Calculated properties

compound	space group	case	method	remark	result	experiment
ZrCoCuZn	F-43m	-	PBEsol	-	magnetization M 0.1 μB/atom	-
Ti3IrGa2	P4/mmm	-	r2SCAN	-	resistivity–mean free path product along the worst axis 16.5 ×10⁻¹⁶ Ω m²; current spin polarization 1 %	-
monoclinic CrS	-	-	r2SCAN	-	E_form -0.9 eV atom⁻¹	formation enthalpy = -155.65 kJ/mol (monoclinic, 298 K)
cubic diamond (C)	-	complex of a substitutional nitrogen dopant and a substitutional aluminum dopant	HSE06	-	M_tot (q = +1) 1 Bohr magnetons; M_tot (q = 0) 0 Bohr magnetons; M_tot (q = -1) 1 Bohr magnetons; M_tot (q = -2) 0 Bohr magnetons	-
Y2Pt3CuGa4	P-4m2	-	r2SCAN	-	stiffness coefficient c11 142 GPa; stiffness coefficient c12 119 GPa; stiffness coefficient c13 122 GPa; stiffness coefficient c33 179 GPa; stiffness coefficient c44 38.2 GPa; stiffness coefficient c66 27.5 GPa	-
Mg2CoWO6	P21/c	-	r2SCAN+U	-	stiffness coefficient c46 -2.5 GPa	-
Cs3SiF7	P4/mbm	-	r2SCAN	-	modulus of elasticity in shear 12 GPa; modulus of elasticity in tension 31 GPa	-
InAlP2	R3m	+3% biaxial strain in the (11-20) plane, other dimensions held	M11	-	theoretical Eg (direct) 6.452 eV	Al0.5In0.5P (alloy, F-43m): smallest direct gap = 2.61 eV (film, 6e+17 carriers per cm³, p-type cladding layer in laser structure, photoreflectance)
RbNiMnS3	P21/m	-	r2SCAN	-	Rb 4p PDOS per atom integrated over occupied states 6.0; occupied Rb 4p band centre relative to EF -11.46 eV; Ni 3d PDOS per atom integrated over occupied states 8.6; occupied Ni 3d band centre relative to EF -2.56 eV; Mn 3d PDOS per atom integrated over occupied states 5.2; occupied Mn 3d band centre relative to EF -3.38 eV	-
GdDyBr6	C2	-	HSE06	4f levels left out	theoretical smallest direct gap 4.73 eV	-
FeCoAl	P3m1	(01-12) facet	RPBE	on the first side of (01−12), next to Al, Co and Fe	activation barrier Ea for N2(ads) dissociation calculated with the RPBE functional 1.51 eV; activation barrier Ea for dissociating gaseous N2 on the surface, calculated with the RPBE functional 1.06 eV; final-state energy EFS for N2 dissociation (adjacent fragments, RPBE) -1.06 eV; transition-state energy ETS for dissociative adsorption of N2 with the RPBE functional 1.057 eV	-
Pb2HgSeTe2	I4/mmm	-	PET-OMat-S (machine-learned potential)	-	min. optical phonon freq. at Γ (imag. as negative) -55.50 cm^-1	-
La6Y5Sc	Immm	-	r2SCAN	-	shortest La–Sc distance 3.54 angstrom; shortest La–Y distance 3.56 angstrom	-
HoCuPb	P63/mmc	-	r2SCAN	-	Ho 5d PDOS per atom integrated over occupied states 2.1; occupied Ho 5d band centre relative to EF -2.39 eV; Cu 3d PDOS per atom integrated over occupied states 9.7; occupied Cu 3d band centre relative to EF -3.18 eV; Pb 6s PDOS per atom integrated over occupied states 1.5; occupied Pb 6s band centre relative to EF -9.47 eV	-
PtIn4	Im-3m	-	HSEsol	-	volume 24 Å³/atom	-
stannite Cu2HgSnSe4	-	zinc incorporated on the copper sublattice, 1/8 substitution	LDA	doubtful: it includes the strain energy of another functional's geometry	ΔE_sub -0.3 eV	-
MgCd3S4	P-43m	-	r2SCAN and r2SCAN+rVV10	-	max. EO coefficient rij 2.78 pm/V; (n³r)_max 30.5 pm/V; maximum n³r/ε with ε along the applied field 3.78 pm/V; refr. index 2.224	-
SrPtIn6	P4/mmm	-	PBEsol with spin–orbit coupling	-	ρa(300 K) 17 uOhm cm; c-axis resistivity at room temperature 33 uOhm cm	-
BiInRuO6	P-31c	-	r2SCAN	-	density of states at the Fermi energy 0.18 per eV per atom	-
Ba3InB9O18	P63/m	holes	r2SCAN with spin–orbit coupling	-	Seebeck coefficient at room temperature and a carrier concentration of 1e+18 cm⁻³ 706 μV/K; Seebeck coefficient at room temperature and a carrier concentration of 1e+19 cm⁻³ 508 μV/K; Seebeck coefficient at room temperature and a carrier concentration of 1e+20 cm⁻³ 310 μV/K; Seebeck coefficient at room temperature and a carrier concentration of 1e+21 cm⁻³ 113 μV/K	-
langasite-type Ba3Ga3TaSi2O14	-	free carriers (electrons)	r2SCAN with spin–orbit coupling	-	maximum PF/τ at room temperature with a Seebeck coefficient of at least 100 μV/K in magnitude 3.8 ×10¹⁰ W/(m K² s)	-
Tl4HfS4	P-1	-	r2SCAN+rVV10	-	hole mass 11° off [1−10] 1.2 m_0; mh* (11° from c) 2.1 m_0; hole mass 14° off [110] 2.7 m_0	-
NaTbSi2O6	P21/c	-	r2SCAN	-	E_form -3.2 eV atom⁻¹	-
KB6	Pm-3m	structure from r2SCAN relaxation	HISS	-	theoretical electronic band gap 0.0 eV	-
Sr2MgRh2	Immm	-	r2SCAN	-	stiffness coefficient c44 19.5 GPa; stiffness coefficient c55 28.6 GPa; stiffness coefficient c66 31.4 GPa	-
BAs(111)A (F-43m)/BeS(111)B (F-43m), coincidence cell 2	-	-	r2SCAN+rVV10 with dielectric-dependent hybrid r2SCAN band edges	not checked against measurements	hole barrier from the film into the substrate 3.28 eV; electron barrier from the substrate into the film 0.33 eV	-
ZnRh2Se4	Fd-3m	antisite rhodium on the zinc sublattice, Δμ at the growth limit of lowest defect ΔHf	r2SCAN with HSE06 band edges	-	formation energy (EF = Eg/2) 0.63 eV	-
FeSbTe	P21/c	(100) facet	r2SCAN	-	electron work function 4.7 eV	-
Fr2NbAtBr5	I4mm	-	r2SCAN+rVV10	-	size of the spin moment per niobium atom with spin-orbit interaction included 0.71 Bohr magnetons; total spin magnetic moment with spin-orbit coupling 1.00 μB per formula unit	-
KTlCuBr6	P1	-	r2SCAN+rVV10	-	size of the spin moment per copper atom with spin-orbit interaction included 0.50 Bohr magnetons	-
Al5O3N3	Pmm2	electrons	r2SCAN with spin–orbit coupling	-	Seebeck coefficient at 900 K and a carrier concentration of 1e+18 cm⁻³ -612 μV/K; Seebeck coefficient at 900 K and a carrier concentration of 1e+19 cm⁻³ -415 μV/K; Seebeck coefficient at 900 K and a carrier concentration of 1e+20 cm⁻³ -226 μV/K; Seebeck coefficient at 900 K and a carrier concentration of 1e+21 cm⁻³ -90 μV/K	-
Nb2Se/CdS(0001)	-	-	r2SCAN	-	γ_int -0.22 J/m^2	-